First-principles data

r2SCAN gives SmBi (samarium bismuthide) (space group #225) a phonon-limited resistivity at 300 K along the most conductive direction (r2SCAN) of 25.80 μΩ·cm, a resistivity ratio of the least conductive to the most conductive direction at the r2SCAN level of 1.00, a ρ_ph(77 K) from Ziman's formula with r2SCAN of 5.03 μΩ·cm, a phonon-limited (1/ρ)(dρ/dT) at T = 300 K from r2SCAN of 0.347 % per K, a Drude relaxation time at 300 K (r2SCAN) of 37.7 fs and an intraband plasma energy at the r2SCAN level of 2.24 eV.
r2SCAN gives TiSn2 intermetallic (space group #70) a phonon-limited resistivity at 300 K along the most conductive direction (r2SCAN) of 17.50 μΩ·cm, a resistivity ratio of the least conductive to the most conductive direction at the r2SCAN level of 1.25, a ρ_ph(77 K) from Ziman's formula with r2SCAN of 3.03 μΩ·cm, a phonon-limited (1/ρ)(dρ/dT) at T = 300 K from r2SCAN of 0.361 % per K, a Drude relaxation time at 300 K (r2SCAN) of 15.4 fs and an intraband plasma energy at the r2SCAN level of 4.10 eV.
r2SCAN predicts that Zr6N (space group P-31m) has a phonon-limited resistivity at 300 K along the most conductive direction (r2SCAN) of 78.40 μΩ·cm.